Calculated properties

DFT-r2SCAN run on PbMgSe2 (space group Pmc21) finished: cell volume V (Z = 2) = 252.7 Å³
PET-OMAD-S (machine-learned potential) run on CuRh (space group P4/mmm) finished: volume of the conventional unit cell = 25.08 Å³, number of formula units Z = 1
DFT-PBEsol run on Se1 Te2 Zn3 (space group No. 9) finished: unit cell volume = 623.7 Å³, number of atoms in the cell = 24, volume per atom = 25.99 Å³
DFT-r2SCAN run on AgIrS2 (silver iridium sulfide) (space group No. 160) finished: cell volume V (hexagonal axes, Z = 3) = 211.6 Å³, volume per atom = 17.63 Å³
DFT-PBEsol run on Al3 In1 P4 S12 Se4 (space group No. 1) finished: unit cell volume = 560.7 Å³, number of atoms in the cell = 24
HISS run on Ta4W5 (space group I4/mmm) finished: unit cell volume = 298.8 Å³, number of formula units Z = 2
DFT-PBEsol run on Mg3CdS4 (magnesium cadmium sulfide) (space group No. 65) finished: volume of the unit cell (16 atoms) = 288.9 Å³
r²SCAN+U run on Y3CrO6 (space group R-3) finished: volume of the unit cell (hexagonal axes, Z = 6) = 806.4 Å³
BEEF-vdW run on AuSnBi (space group F-43m) finished: volume of the unit cell = 348.1 Å³, number of formula units Z = 4
DFT-PBEsol run on Ru (space group No. 63) finished: conventional cell volume = 53.26 Å³, number of atoms in the cell = 4, volume per atom = 13.31 Å³
DFT-PBEsol run on Ba2BiSbO6 (space group R-3) finished: conventional cell volume (hexagonal axes, Z = 3) = 466.7 Å³
r²SCAN+rVV10 run on K2TcI4Cl2 (space group C2/m) finished: cell volume = 612.2 Å³, number of formula units Z = 2
DFT-r2SCAN run on CoZn2In (space group P42/mnm) finished: unit cell volume (16 atoms) = 271.0 Å³
PET-MAD-S 1.6 (machine-learned potential) run on TaNbC2 (space group Imm2) finished: unit-cell volume = 93.12 Å³, number of atoms in the cell = 8
DFT-HSE06 run on S1 Si1 (space group No. 63) finished: unit-cell volume (8 atoms) = 203.8 Å³, volume per atom = 25.47 Å³
DFT-r2SCAN run on NaLiPdSe2 (sodium lithium palladium selenide) (space group No. 36) finished: volume of the conventional unit cell = 407.0 Å³, number of atoms in the cell = 20